Computed values

TiTeS (P3m1, No. 156) | r2SCAN+rVV10 | volume of the unit cell (3 atoms) 70.29 Å³
Sc2HfGa (P4/mmm, No. 123) | SG4 | cell volume 81.71 Å³ | number of formula units Z 1
Y8CoAu2 (C2/m) | DFT-r2SCAN | volume of the conventional unit cell 580.9 Å³ | number of atoms in the cell 22 | volume per atom 26.40 Å³
B2 cesium fluoride | PBE+D3(BJ) | cell volume V 48.94 Å³ | number of atoms in the cell 2